Simulation summary

DFT (r2SCAN) predicts that Nb4VN5 in #139 has a cell volume V (20 atoms) of 209.2 Å³ and a volume per atom of 10.46 Å³. DFT (PBEsol) predicts that LuVSe4 in #88 has a cell volume V of 562.9 Å³, a number of formula units Z of 4 and a volume per atom of 23.45 Å³.